* HoFe2SiC (space group Cmcm): DFT-PBE unit cell volume 261.4 Å³, number of atoms in the cell 20
* LaIn6Bi (space group Cmmm): DFT-r2SCAN unit cell volume 447.4 Å³, number of formula units Z 2
* NaIrSeS (space group Cm): DFT-HSE06 unit cell volume (Z = 2) 152.9 Å³
* NaYVWO6 (space group P21): r²SCAN+U unit cell volume 228.4 Å³, number of formula units Z 2
* PtGe2 (space group Pnnm): HSE12s unit cell volume (Z = 2) 104.8 Å³
* rhombohedral CsGeI3: WC unit cell volume (hexagonal axes, 15 atoms) 594.6 Å³, volume per atom 39.64 Å³
* HfTe3Se (space group Ama2): DFT-HSE06 unit cell volume (20 atoms) 600.5 Å³
* Ba3Ag4Bi4 (space group Immm): r²SCAN+rVV10 unit cell volume (22 atoms) 652.7 Å³
* KLi2As (space group Pmmn): Hartree-Fock unit cell volume (Z = 2) 203.1 Å³, volume per atom 25.39 Å³
* Ni3Sb (space group I4/mmm): DFT-r2SCAN unit cell volume 201.4 Å³, number of atoms in the cell 16, volume per atom 12.59 Å³
* Ba2ZrReO6 (space group P4/mmm): DFT-r2SCAN unit cell volume (10 atoms) 140.3 Å³, volume per atom 14.03 Å³
* WRu (space group R3): PET-MAD-S 1.6 (machine-learned potential) unit cell volume (hexagonal axes) 359.6 Å³, number of atoms in the cell 24
* Pd2InTe (space group P21/c): DFT-r2SCAN unit cell volume 335.7 Å³, number of formula units Z 4
* K2ZnGeO4 (space group Pca21): DFT-r2SCAN unit cell volume (Z = 8) 969.6 Å³
* TiVNiSi3 (space group Amm2): MACE-MPA-0 (machine-learned potential) unit cell volume 152.5 Å³, number of formula units Z 2
* Fe3Co8NiPd (space group Cm): DFT-PBEsol unit cell volume 284.8 Å³, number of formula units Z 2